{"compound": "orthorhombic Tm2Pt", "space_group": "#62", "method": "DFT-r2SCAN", "remark": "4f levels left out", "formation energy relative to the convex hull [meV atom⁻¹]": 0.0, "electronic density of states at the Fermi level N(EF) [per eV per atom]": 0.81, "bare Sommerfeld coefficient [mJ/(mol K²)]": 5.76, "density [g/cm³]": 12.51, "formation energy E_f calculated with spin–orbit coupling (SOC) [eV/atom]": -1.097}
{"compound": "NiVSe2", "space_group": "P21/m", "method": "DFT-r2SCAN", "formation energy relative to the convex hull [meV atom⁻¹]": 70, "cohesive energy Ec [eV/atom]": 4.26, "electronic density of states at the Fermi level N(EF) [per eV per atom]": 0.60, "bare Sommerfeld coefficient [mJ/(mol K²)]": 5.68, "density [g/cm³]": 6.06}
{"compound": "ZrNb2Ge2", "space_group": "P4/mbm", "method": "DFT-r2SCAN", "formation energy relative to the convex hull [meV atom⁻¹]": 99, "cohesive energy Ec [eV/atom]": 5.89, "electronic density of states at the Fermi level N(EF) [per eV per atom]": 0.26, "bare Sommerfeld coefficient [mJ/(mol K²)]": 3.05, "density [g/cm³]": 8.01}
{"compound": "tetragonal Pd6CuSb", "space_group": "#123", "method": "DFT-r2SCAN", "formation energy relative to the convex hull [meV atom⁻¹]": 50, "cohesive energy Ec [eV/atom]": 4.10, "electronic density of states at the Fermi level N(EF) [per eV per atom]": 0.66, "bare Sommerfeld coefficient [mJ/(mol K²)]": 12.48, "density [g/cm³]": 11.26, "formation energy E_f calculated with spin–orbit coupling (SOC) [eV/atom]": -0.213}
{"compound": "tetragonal Cr2Mn2Fe2GeSi", "space_group": "#115", "method": "DFT-r2SCAN", "formation energy relative to the convex hull [meV atom⁻¹]": 112, "cohesive energy Ec [eV/atom]": 3.99, "electronic density of states at the Fermi level N(EF) [per eV per atom]": 0.68, "bare Sommerfeld coefficient [mJ/(mol K²)]": 12.80, "density [g/cm³]": 6.81}
{"compound": "tetragonal Ba2IrPd3Sb4", "space_group": "#115", "method": "DFT-r2SCAN", "formation energy relative to the convex hull [meV atom⁻¹]": 42, "cohesive energy Ec [eV/atom]": 4.14, "electronic density of states at the Fermi level N(EF) [per eV per atom]": 0.57, "bare Sommerfeld coefficient [mJ/(mol K²)]": 13.5, "density [g/cm³]": 8.70, "formation energy E_f calculated with spin–orbit coupling (SOC) [eV/atom]": -0.762}
{"compound": "MgTiPdZn", "space_group": "F-43m", "method": "DFT-r2SCAN", "formation energy relative to the convex hull [meV atom⁻¹]": 84, "cohesive energy Ec [eV/atom]": 3.40, "electronic density of states at the Fermi level N(EF) [per eV per atom]": 0.59, "bare Sommerfeld coefficient [mJ/(mol K²)]": 5.60, "density [g/cm³]": 6.47}
{"compound": "orthorhombic ScCu", "space_group": "#63", "method": "DFT-r2SCAN", "formation energy relative to the convex hull [meV atom⁻¹]": 31, "cohesive energy Ec [eV/atom]": 4.20, "electronic density of states at the Fermi level N(EF) [per eV per atom]": 0.81, "bare Sommerfeld coefficient [mJ/(mol K²)]": 3.82, "density [g/cm³]": 5.14}
{"compound": "HfTiRhIr", "space_group": "F-43m", "method": "DFT-r2SCAN", "formation energy relative to the convex hull [meV atom⁻¹]": 94, "cohesive energy Ec [eV/atom]": 6.77, "electronic density of states at the Fermi level N(EF) [per eV per atom]": 1.06, "bare Sommerfeld coefficient [mJ/(mol K²)]": 9.96, "density [g/cm³]": 13.42, "formation energy E_f calculated with spin–orbit coupling (SOC) [eV/atom]": -0.871}
{"compound": "orthorhombic TiMo", "space_group": "#65", "method": "DFT-r2SCAN", "formation energy relative to the convex hull [meV atom⁻¹]": 55, "cohesive energy Ec [eV/atom]": 5.22, "electronic density of states at the Fermi level N(EF) [per eV per atom]": 1.09, "bare Sommerfeld coefficient [mJ/(mol K²)]": 5.14, "density [g/cm³]": 7.55}
{"compound": "VMnGa", "space_group": "I4mm", "method": "DFT-r2SCAN", "formation energy relative to the convex hull [meV atom⁻¹]": 0.0, "cohesive energy Ec [eV/atom]": 3.89, "electronic density of states at the Fermi level N(EF) [per eV per atom]": 0.28, "bare Sommerfeld coefficient [mJ/(mol K²)]": 1.98, "density [g/cm³]": 6.87}
{"compound": "orthorhombic FrCuCmS3", "space_group": "#63", "method": "r2SCAN+rVV10", "formation energy relative to the convex hull [meV atom⁻¹]": 17, "electronic density of states at the Fermi level N(EF) [per eV per atom]": 0.51, "bare Sommerfeld coefficient [×10⁻⁴ k_B/K per atom]": 1.46, "density [g/cm³]": 6.46, "total moment μ_tot [μB per formula unit]": 6, "formation energy E_f calculated with spin–orbit coupling (SOC) [eV/atom]": -1.432}
{"compound": "rhombohedral Rb3Ru2O8", "space_group": "#166", "method": "DFT-r2SCAN", "formation energy relative to the convex hull [meV atom⁻¹]": 0.0, "cohesive energy Ec [eV/atom]": 4.28, "electronic density of states at the Fermi level N(EF) [per eV per atom]": 0.74, "bare Sommerfeld coefficient [mJ/(mol K²)]": 22.8, "density [g/cm³]": 4.06}
{"compound": "rhombohedral AgBi2IrO6", "space_group": "#146", "method": "DFT-r2SCAN", "formation energy relative to the convex hull [meV atom⁻¹]": 74, "cohesive energy Ec [eV/atom]": 4.07, "electronic density of states at the Fermi level N(EF) [per eV per atom]": 0.15, "bare Sommerfeld coefficient [mJ/(mol K²)]": 3.4, "density [g/cm³]": 9.50, "formation energy E_f calculated with spin–orbit coupling (SOC) [eV/atom]": -0.833}
{"compound": "monoclinic WTe3", "space_group": "#14", "method": "r2SCAN+rVV10", "formation energy relative to the convex hull [meV atom⁻¹]": 79, "cohesive energy Ec [eV/atom]": 3.98, "electronic density of states at the Fermi level N(EF) [per eV per atom]": 0.26, "bare Sommerfeld coefficient [mJ/(mol K²)]": 2.48, "density [g/cm³]": 8.46, "formation energy E_f calculated with spin–orbit coupling (SOC) [eV/atom]": 0.006}
{"compound": "monoclinic PdAgZn2", "space_group": "#10", "method": "DFT-r2SCAN", "formation energy relative to the convex hull [meV atom⁻¹]": 36, "cohesive energy Ec [eV/atom]": 2.78, "electronic density of states at the Fermi level N(EF) [per eV per atom]": 0.29, "bare Sommerfeld coefficient [mJ/(mol K²)]": 2.72, "density [g/cm³]": 9.73}
{"compound": "monoclinic Y4Ga2O", "space_group": "#11", "method": "DFT-r2SCAN", "formation energy relative to the convex hull [meV atom⁻¹]": 60, "cohesive energy Ec [eV/atom]": 4.90, "electronic density of states at the Fermi level N(EF) [per eV per atom]": 0.33, "bare Sommerfeld coefficient [mJ/(mol K²)]": 5.46, "density [g/cm³]": 4.97}
{"compound": "tetragonal CaRu2As2", "space_group": "#139", "method": "DFT-r2SCAN", "formation energy relative to the convex hull [meV atom⁻¹]": 0.0, "cohesive energy Ec [eV/atom]": 4.82, "electronic density of states at the Fermi level N(EF) [per eV per atom]": 0.27, "bare Sommerfeld coefficient [mJ/(mol K²)]": 3.15, "density [g/cm³]": 7.19}
{"compound": "Sc4ZrCu5", "space_group": "P4/mmm", "method": "DFT-r2SCAN", "formation energy relative to the convex hull [meV atom⁻¹]": 13, "cohesive energy Ec [eV/atom]": 4.36, "electronic density of states at the Fermi level N(EF) [per eV per atom]": 0.64, "bare Sommerfeld coefficient [mJ/(mol K²)]": 15.2, "density [g/cm³]": 5.75}
{"compound": "orthorhombic ZrCu3", "space_group": "#59", "method": "DFT-r2SCAN", "formation energy relative to the convex hull [meV atom⁻¹]": 45, "cohesive energy Ec [eV/atom]": 4.48, "electronic density of states at the Fermi level N(EF) [per eV per atom]": 0.57, "bare Sommerfeld coefficient [mJ/(mol K²)]": 5.40, "density [g/cm³]": 8.25}
{"compound": "orthorhombic TaNi2Te2", "space_group": "#62", "method": "r2SCAN+rVV10", "formation energy relative to the convex hull [meV atom⁻¹]": 3, "cohesive energy Ec [eV/atom]": 5.02, "electronic density of states at the Fermi level N(EF) [per eV per atom]": 0.46, "bare Sommerfeld coefficient [mJ/(mol K²)]": 5.50, "density [g/cm³]": 9.30, "formation energy E_f calculated with spin–orbit coupling (SOC) [eV/atom]": -0.383}
{"compound": "orthorhombic BaBiSb", "space_group": "#63", "method": "r2SCAN+rVV10", "formation energy relative to the convex hull [meV atom⁻¹]": 27, "cohesive energy Ec [eV/atom]": 3.36, "electronic density of states at the Fermi level N(EF) [per eV per atom]": 0.26, "bare Sommerfeld coefficient [mJ/(mol K²)]": 1.80, "density [g/cm³]": 7.23, "formation energy E_f calculated with spin–orbit coupling (SOC) [eV/atom]": -0.849}
{"compound": "Ir3Pd", "space_group": "I4/mmm", "method": "DFT-r2SCAN", "formation energy relative to the convex hull [meV atom⁻¹]": 127, "cohesive energy Ec [eV/atom]": 6.24, "electronic density of states at the Fermi level N(EF) [per eV per atom]": 1.16, "bare Sommerfeld coefficient [mJ/(mol K²)]": 10.88, "density [g/cm³]": 19.82, "formation energy E_f calculated with spin–orbit coupling (SOC) [eV/atom]": 0.117}
{"compound": "monoclinic La2Ru2Zn3", "space_group": "#12", "method": "DFT-r2SCAN", "formation energy relative to the convex hull [meV atom⁻¹]": 39, "cohesive energy Ec [eV/atom]": 3.87, "electronic density of states at the Fermi level N(EF) [per eV per atom]": 0.55, "bare Sommerfeld coefficient [mJ/(mol K²)]": 9.03, "density [g/cm³]": 7.98}